Compound  Symmetry  Functional  Result
La3Y2ScO6  C2/m  MACE-MPA-0 (machine-learned potential)  cell volume V 498.6 Å³; number of formula units Z 2
TlZnF3  #221  optB88-vdW  cell volume V (Z = 1) 72.80 Å³
Al4TeSe2S  #156  PBE+D3(BJ)  cell volume V (8 atoms) 201.0 Å³
YNi2F8  #121  PBE+U  cell volume V (Z = 2) 265.8 Å³; volume per atom 12.08 Å³
ScYPt2  #123  OFR2  cell volume V 76.04 Å³; number of atoms in the cell 4; volume per atom 19.01 Å³
YLuO3  #194  DFT (PBE)  cell volume V (10 atoms) 149.2 Å³
W2Ru5Ir  #38  hybrid DFT (HSE06)  cell volume V 222.0 Å³; number of atoms in the cell 16
NaV2O3  #36  r2SCAN+U  cell volume V 248.9 Å³; number of formula units Z 4